HSE06 gives Mg2TiO4 (space group Pnma) a magnetic moment of 0.00 μB/formula unit.
r²SCANh gives Cu₂₄Ta₈OSe₃₁ (space group R3m) a magnetic moment per formula unit of 0.00 μB.
r²SCAN+rVV10 gives CuBe₈C₄ (space group R3m) a M_tot per f.u. of 0.00 Bohr magnetons.
r²SCAN gives BaVRuH₆ (space group Fdd2) a magnetic moment of 3.00 μB per formula unit.
r²SCAN gives FeNi4Al3 (space group Im-3m) a total magnetic moment per formula unit of 0.00 μB.
HSE06 predicts that MnIr₂Co (space group P4/mmm) has a net moment of 5.11 μB/formula unit.
r²SCAN predicts that In8Pb2Sn (space group P-3m1) has a net moment of 0.00 μB/formula unit.
vdW-DF3-opt2 gives hexagonal YMnO₃ (space group P6₃cm) (remark: in its own antiferromagnetic order) a total magnetic moment of 0.00 μB per formula unit.
r²SCAN+rVV10 gives NaBaBi(BO₃)₂ (space group P-1) a net magnetic moment of 0.00 μB per formula unit.
r²SCAN predicts that NbMnC (space group I-4m2) (remark: another spin order may be lower) has a total spin moment per formula unit of 2.60 μB.
r²SCAN+rVV10 predicts that Be₂Cl₃F (space group P-31m) has a magnetic moment per formula unit of 0.00 μB.
HSE06 predicts that Bi₂TaO₅F (space group Cm) has a magnetic moment per formula unit of 0.00 μB.